Calculated properties

Q: What does HSE give for FePtCl6·6H2O (P-1, no. 2)?
A: The largest absolute integrated magnetization in any Fe atomic sphere is 3.51 Bohr magnetons.

Task: estimate the r²SCAN result for La1 Pt2 Y1 (Amm2, no. 38).
Answer: modulus of rigidity (G) 30.2 GPa, Young's modulus E 82.2 GPa, Poisson coefficient 0.36, mass per unit volume 10.8 g/cm³, bulk modulus (K) 98.4 GPa and universal elastic anisotropy index 0.49

Q: What does r2SCAN+U give for Ca1 Fe4 O16 P4 (P-1, no. 2)?
A: The number of 3d electrons per iron atom in filled states is 5.9, the centre of gravity of the occupied Fe 3d states with respect to the top of the valence band is -5.15 eV, the number of 3p electrons per phosphorus atom in filled states is 1.0, the centre of gravity of the occupied P 3p states with respect to the top of the valence band is -6.70 eV, the number of 2p electrons per oxygen atom in filled states is 5.1 and the centre of gravity of the occupied O 2p states with respect to the top of the valence band is -4.49 eV.

Task: estimate the r2SCAN and r2SCAN+rVV10 result for Ba3 S2 Se1 (Immm, no. 71).
Answer: electronic part of the relative permittivity (ε_el) 4.54, ε_ionic 8.04, refraction index 2.13, optical birefringence 0.001, below-bandgap Fresnel reflectance 0.131 and electronic polarizability 26.2 Å³ per formula unit

Task: estimate the r²SCAN result for Al1 Ba2 Bi1 O6 (R-3m, no. 166).
Answer: mean atomic volume 14 Å3/atom

Q: What does r2SCAN+U give for Eu1 Ni1 Si2 (Cmcm, no. 63)?
A: The average spin moment per Eu atom including induced moments is 7.04 Bohr magnetons.

Task: estimate the GGA-PBEsol result for Ba1 O4 S1 (I4_1/amd, no. 141).
Answer: wavenumber of the lowest-lying optical phonon at the Brillouin zone centre (negative if imaginary) 73.01 cm-1, mean high-frequency relative permittivity 2.749, static refractive index n(0) averaged over directions 1.658 and optical birefringence (extraordinary minus ordinary) 0.103
Measurements on Ba1 O4 S1 (barite, Pnma) find a refractive index of 1.64 (at 589.3 nm) and a size of the birefringence of 0.012 (at 589 nm, approximate value).

Q: What does r2SCAN+U give for La2 Mn1 O12 Ra2 W2 (R-3m, no. 166)?
A: The VB1–VB2 splitting in the spin channel of the VBM is 0.05 eV.